crystal; space group; system; functional; smallest direct quasiparticle gap from G0W0 on top of HSE06, including SOC [eV]; difference between the lowest direct and fundamental band gaps (E_dir − Eg) from G₀W₀ on top of HSE06, including SOC [eV]
La2Hf2O7; Cmc21; start: HSE06; G₀W₀@HSE06 (with r2SCAN's spin-orbit coupling added); 6.69; 0.00